Within vdW-DF2, Zr3PdZn2 in P4/mmm is found to have a unit-cell volume of 119.4 Å³ and a number of atoms in the cell of 6.
Cu2Ge3O8 in C2/m was studied in HSE06 (remark: not the ground state), where its volume of the conventional unit cell (Z = 2) equals 267.7 Å³.